Calculated properties

crystal	space group	case	functional	result
ordered Mg<sub>0.5</sub>Hg<sub>0.5</sub>Se	Pna2<sub>1</sub>	-	r2SCAN+rVV10	energy above hull 37 meV/atom; cohesive energy 2.82 eV/atom; density 5.79 g/cm³; formation energy with spin-orbit coupling -0.831 eV/atom
Ca<sub>3</sub>Si<sub>8</sub>P<sub>14</sub>	P2<sub>1</sub>/c	substitutional Ge impurity at the P site, site 4e at 0.42 0.68 0.72	r2SCAN with HSE06 band edges	transition level above valence band (0/-1) 0.04 eV; transition level below conduction band (0/-1) 1.49 eV
Y<sub>6</sub>AsS<sub>5</sub>	C2/m	-	DFT-r2SCAN	plasma frequency 5.45 eV; rms Fermi velocity 7.63 ×10⁵ m/s; resistivity times mean free path 13.4 ×10⁻¹⁶ Ω m²; lowest plasma frequency 5.34 eV; highest plasma frequency 5.61 eV; resistivity times mean free path along best axis 12.9 ×10⁻¹⁶ Ω m²
RbNaHfCl<sub>6</sub> (rubidium sodium hafnium chloride)	P-31c	-	DFT-HSE06	computed band gap 5.82 eV
CsHoSiS<sub>4</sub>	P2<sub>1</sub>2<sub>1</sub>2<sub>1</sub>	-	r2SCAN+rVV10	vibrational free energy (50 K) 40 meV/atom; vibrational free energy (100 K) 36 meV/atom; vibrational free energy (200 K) 17 meV/atom; vibrational free energy (298 K) -12 meV/atom; vibrational free energy (600 K) -141 meV/atom; vibrational free energy (1000 K) -369 meV/atom
K<sub>3</sub>SbSe<sub>4</sub>	R3c	-	r2SCAN with spin–orbit coupling	undoped Seebeck coefficient with scattering by density of states (900 K) -782 μV/K
CaAgSb (calcium silver antimonide)	P6<sub>3</sub>mc	-	DFT-r2SCAN	powder d 69.0 pm/V; largest d with pump and harmonic polarised alike 117 pm/V; Miller ratio 0.034 pm/V
intermetallic FeHgSn<sub>2</sub>	Aea2	-	DFT-r2SCAN	volume 23.4 Å³ per atom